PBEsol gives ordered In0.5Ga0.5TlSe2 (No. 10) a cell volume (8 atoms) of 199.5 Å³.

TM predicts that CaLaSi2 (No. 38) has a volume of the unit cell (8 atoms) of 192.1 Å³.

PBEsol predicts that AlMg4Sn (No. 123) has a unit cell volume (6 atoms) of 149.0 Å³.

PBE+D3 gives Bi2Ga4O9 (No. 55) a unit cell volume (30 atoms) of 397.8 Å³.

r2SCAN+SOC predicts that MgCu2SiSe4 (I-42m) has a unit cell volume (16 atoms) of 350.9 Å³.

PBEsol gives AlN5Sc2Y2 (No. 12) a cell volume V of 240.0 Å³ and a number of atoms in the cell of 20.

PBE predicts that Fe3NiPr (No. 62) has a unit cell volume of 323.8 Å³ and a number of atoms in the cell of 20.

PBEsol predicts that SrPd2As2 (I4/mmm) has a unit cell volume of 193.8 Å³, a number of formula units Z of 2 and a volume per atom of 19.38 Å³.

r2SCAN+D4 gives SbSeI (Pnma) a unit-cell volume (Z = 4) of 414.4 Å³ and a volume per atom of 34.53 Å³.

MACE-MPA-0 (machine-learned potential) gives Al2BaO6Sc (No. 148) a unit cell volume (hexagonal axes) of 450.8 Å³ and a number of formula units Z of 3.

PBE predicts that KS2Y (No. 166) has a unit cell volume (hexagonal axes, Z = 3) of 312.5 Å³ and a volume per atom of 26.04 Å³.

PBEsol gives ordered Ba0.5Sr1.5Cd2Bi2S (No. 38) a unit cell volume (28 atoms) of 868.1 Å³.